[DFT (r2SCAN)] ZrZn2Sn in P4/mmm: conventional cell volume = 72.52 Å³, number of atoms in the cell = 4